Simulation summary

CsNaPtP<sub>2</sub> (space group Cmcm) | r2SCAN+rVV10 | volume of the conventional unit cell: 497.8 Å³ | number of formula units Z: 4